Simulation summary

| formula | space group | theory | remark | total magnetic moment [μB/formula unit] |
|---|---|---|---|---|
| hexagonal FeGeHf | No. 194 | r2SCAN meta-GGA | another spin order may be lower | 2.29 |